Calculated properties

crystal, symmetry, case, functional, result
Ba2VS3F2, "Pnma, orthorhombic", -, r2SCAN, mean onsite force constant of the barium atoms 91 N/m; mean onsite force constant of the vanadium atoms 282 N/m; mean onsite force constant of the sulfur atoms 117 N/m; mean onsite force constant of the fluorine atoms 56 N/m
chalcopyrite CdGeP2, "I-42d, tetragonal", phosphorus interstitial, r2SCAN with HSE06 band edges, number of singly occupied orbitals in the +1 charge state 0.00; number of singly occupied orbitals in the 0 charge state 1; number of singly occupied orbitals in the -1 charge state 0.00
CsScP2S7, "C2, monoclinic", -, r2SCAN+rVV10, mean Bader charge on cesium atoms 0.86 e; mean Bader charge on scandium atoms 1.87 e; mean Bader charge on phosphorus atoms 1.63 e; mean Bader charge on sulfur atoms -0.86 e
CsTl2PaI8, "P2/m, monoclinic", -, r2SCAN+rVV10, Vzz(Cs) -4.40 ×10²¹ V/m²; η of the EFG at Cs 0.43; Cs NQCC (absolute value) 0.365 MHz; position of the highest-frequency peak in the cesium NQR spectrum 0.077 MHz; Vzz(Tl) 14.9 ×10²¹ V/m²; η of the EFG at Tl 0.50